Task: estimate the r2SCAN for the defects, against the other code's G0W0 band edges result for BaLa2O5Zn [I4/mcm].
Answer: p-type limit of EF − EV(G0W0) 1.24 eV